crystal  symmetry  theory  estimated energy of the trivalent cerium 5d state below the bottom of the conduction band [eV]
NaGdCl₄  P1̄, No. 2  PBEsol, at the ground state's structure  0.97
Rb2LiLaH6  Fm-3m  r²SCAN+U, at the ground state's structure  0.27